First-principles data

DFT (r2SCAN) run on Y2Pt5Cu5 [Pmmm] finished: density of states at the Fermi level with spin-orbit coupling = 0.40 per eV per atom, cohesive energy with SOC = 5.06 eV per atom
r2SCAN+rVV10 with HSE06 band edges run on P-62m SrAs(10-10) on P4/nmm LaCuOS(001) finished: hole barrier from the film into the substrate = 0.740 eV, electron barrier from the substrate into the film = -1.54 eV